* AlPd2Sr3 [P21/c]: r2SCAN meta-GGA energy of formation -0.51 eV/atom
* tetragonal Ge2LaPt2, spin polarisation off: r2SCAN meta-GGA energy of formation -1.03 eV/atom